DFT (r2SCAN) run on ZrV (Pm-3m) (remark: doubtful: it includes the strain energy of another functional's geometry) finished: alloy formation energy referenced to the Im3̄m phases of vanadium and zirconium = -7.503 meV per atom